First-principles data

r²SCAN+rVV10 predicts that ZnTe (100) [F-43m] with a BiOF (001) [P4/nmm] overlayer has a W_sep of 0.462 J/m^2, a shortest interatomic distance across the interface of 2.04 angstrom and an interface dipole of -0.705 eV.

r²SCAN+rVV10 predicts that AlAs (110) [F-43m] with a WTe2 (001) [Pmn21] overlayer (remark: this method failed a lab check: work of separation) has a W_sep of 0.23 J/m^2.

r²SCAN+rVV10 predicts that MoS2 (0001) [P63/mmc] with an IrO2 (100) [P42/mnm] overlayer (remark: this method failed a lab check: work of separation) has a W_sep of 0.350 J/m^2.

r²SCAN+rVV10 predicts that Hf (0001) [P63/mmc] with a PtTe2 (0001) [P-3m1] overlayer has a W_sep of 2.18 J/m^2, a shortest interatomic distance across the interface of 2.77 angstrom and a junction contact potential of -0.0368 eV.

r²SCAN+rVV10 gives Gd2O3 (110) [Ia-3] with a Ni3Se2 (10-11) [R32] overlayer (remark: this method failed a lab check: work of separation) a W_sep of 0.86 J/m^2.

r²SCAN+rVV10 predicts that P63/mmc K3P(0001) on Cmc21 Zn2PN3(100) has a W_sep of 0.859 J/m^2, a shortest interatomic distance across the interface of 2.26 angstrom and an interface dipole of -2.15 eV.

r²SCAN+rVV10 gives MoSe2 (0001) [P63/mmc] with a BaGeO3 (001) [P212121] overlayer a W_sep of 0.329 J/m^2, a shortest interatomic distance across the interface of 3.01 angstrom and an interface dipole of -0.250 eV.

r²SCAN+rVV10 gives Ba2ZrS4 (110) [I4/mmm] with a RbYS2 (0001) [R-3m] overlayer a W_sep of 0.264 J/m^2 and a shortest interatomic distance across the interface of 3.50 angstrom.

r²SCAN+rVV10 gives Zn (0001)/Sn-terminated 211 MAX-type Ti2SnC (0001) a W_sep of 1.13 J/m^2, a work of adhesion (capped at twice the metal surface energy) of 1.13 J/m^2, a Young contact angle θ_Y of 17 degrees and an equilibrium interface separation d_eq of 2.83 angstrom.

r²SCAN+rVV10 gives Pm-3m YAg(110) on P-3m1 Ge2Sb2Te5(0001) (remark: this method failed a lab check: work of separation) a W_sep of 1.32 J/m^2.

r²SCAN+rVV10 gives BaSiO3 (001) [P212121] with a Ba2OTe (001) [P4/nmm] overlayer a W_sep of 0.384 J/m^2, a shortest interatomic distance across the interface of 2.75 angstrom and an interface dipole of 0.686 eV.

r²SCAN+rVV10 gives PbTiO3 (100) [P4mm] with a SiTe2 (10-10) [P-3m1] overlayer (remark: this method failed a lab check: work of separation) a W_sep of 0.33 J/m^2.

r²SCAN+rVV10 predicts that Yb (111) [Fm-3m] with a LaSb (100) [Fm-3m] overlayer has a W_sep of 1.40 J/m^2 and a shortest interatomic distance across the interface of 3.19 angstrom.

r²SCAN+rVV10 predicts that Ni (111) [Fm-3m] with a Pd (111) [Fm-3m] overlayer has a W_sep of 4.24 J/m^2, a shortest interatomic distance across the interface of 2.35 angstrom and a junction contact potential of 0.27 eV.

r²SCAN+rVV10 predicts that Fd-3m YRh2(111) on Fd-3m LuRh2(111) has a W_sep of 4.76 J/m^2, a shortest interatomic distance across the interface of 2.65 angstrom and a junction contact potential of -1.62 eV.

r²SCAN+rVV10 predicts that Fm-3m Au(111) on P63mc AlN(10-10) (remark: this method failed a lab check: work of separation) has a W_sep of 1.86 J/m^2.